Computed values

r2SCAN predicts that AgMg11Y (C2/m, monoclinic) has an ε1 at 633 nm of -20 and an ε″(633 nm) of 25.

r2SCAN gives Sn3AgSr (Cmcm, orthorhombic) an ε1 at 633 nm of 2.9 and an ε″(633 nm) of 19.

r2SCAN predicts that Ir2CrAl (I4/mmm) has an ε1 at 633 nm of 14 and an ε″(633 nm) of 29.

r2SCAN predicts that Ga3Sc5 (P6_3/mcm, hexagonal) has an ε1 at 633 nm of -5.9 and an ε″(633 nm) of 16.

r2SCAN predicts that TaGeSi (P3_212, trigonal) has an ε1 at 633 nm of 23 and an ε″(633 nm) of 19.

r2SCAN gives Sr9CaSi6 (I4/m) an ε1 at 633 nm of 15 and an ε″(633 nm) of 12.

r2SCAN predicts that SnCuTi4N2 (P-6m2, hexagonal) has an ε1 at 633 nm of 5.9 and an ε″(633 nm) of 20.

r2SCAN predicts that GaLa3Ge (Pmmn, orthorhombic) has an ε1 at 633 nm of 0.11 and an ε″(633 nm) of 18.